| formula | space group | case | method | remark | transition level above valence band (+2/+1) [eV] |
|---|---|---|---|---|---|
| monoclinic HfO2 | P21/c | Sr on Hf's site | PBE0 | the host may rearrange around Sr_Hf(+2); the host may rearrange around Sr_Hf(+1) | 0.76 |